First-principles data

At the TM level, HfNb3Rh12 (space group Im-3m) (remark: doubtful: it includes the strain energy of another functional's geometry) shows an energy of mixing from NbRh3 and HfRh3 in the Pm-3m structure of -9.282 meV/atom.
At the r²SCAN level, BaLaMg10 (space group Pmmm) shows an interband ε2 (0.5 eV) of 65, an interband ε2 (0.75 eV) of 44, an interband ε2 (1 eV) of 40, an interband ε2 (1.25 eV) of 34, an interband ε2 (1.5 eV) of 34 and an interband ε2 (2 eV) of 17.
According to r²SCAN, Y6SnP2S3 (space group C2/m) has a computed band gap with spin-orbit coupling of 0.00 eV.
According to r2SCAN + SOC, valence-band holes in Bi6TeO12 (space group R-3) has a Seebeck coefficient at 600 K (doping 1e+18 per cm³) of 746 μV/K, a Seebeck coefficient at 600 K (doping 1e+19 per cm³) of 548 μV/K, a Seebeck coefficient at 600 K (doping 1e+20 per cm³) of 350 μV/K and a Seebeck coefficient at 600 K (doping 1e+21 per cm³) of 160 μV/K.
At the r²SCAN level, Ca3PtIn5 (space group P-62m) shows a permittivity at 633 nm (ε1) of -4.2 and a permittivity at 633 nm (ε2) of 29.
According to r2SCAN shifted to the HSE06 gap, Cu4PbP10 (space group R3m) has a refractive index at long wavelengths of 3.49, an electronic permittivity of 12.2, a refractive index at 589 nm of 4.48, a birefringence at long wavelengths of 0.029, a birefringence at 589 nm of 0.175 and an onset of direct absorption at 1 per μm of 1.81 eV.
According to r²SCAN, Sn3O4 (space group P42/mbc) has an energy above hull of 38 meV/atom, a cohesive energy of 4.59 eV/atom, a density of 5.96 g/cm³ and a formation energy with spin-orbit coupling of -1.554 eV/atom.
According to r²SCAN, a neutral Y vacancy in Y3AlN (space group Pm-3m) (Y-rich) has a formation energy of 1.86 eV.
According to r²SCAN, La2NiIr3 (space group R-3m) has a formation energy of -0.68 eV/atom.
At the r2SCAN+rVV10 level, rhombohedral MgB9N(0001)/tetragonal NiF2(101) shows a work of separation of 1.49 J/m², a shortest distance across of 1.52 Å and an interface dipole of -1.10 eV.
According to r2SCAN+rVV10, glassy Hf-Si-Ta-O (cation ratio Hf:Si:Ta = 89:6:5) (remark: a learned potential made the glass) has a harmonic heat capacity (500 K) of 0.331 J/(g K) and a harmonic heat capacity (600 K) of 0.343 J/(g K).
At the r2SCAN+rVV10 level, Ba6PdN (space group C2/m) shows a plasma frequency of 1.60 eV, a rms Fermi velocity of 2.60 ×10⁵ m/s, a resistivity times mean free path of 54.7 ×10⁻¹⁶ Ω m², a lowest plasma frequency of 1.32 eV, a highest plasma frequency of 1.84 eV and a resistivity times mean free path along best axis of 41.7 ×10⁻¹⁶ Ω m².